sodium contact to InGaAs₂(110) / r2SCAN / interface energy -0.72 J/m²